First-principles data

1. C18H30Cl2O2P2PtS2 (space group P-1, no. 2): r²SCAN+rVV10 volume 10 Å3/atom
2. BaBiO2(NO3) (space group Cm, no. 8), (010)-oriented surface: DFT-r2SCAN (remark: perhaps lowered by a distortion) E_surf 1.1 J m⁻²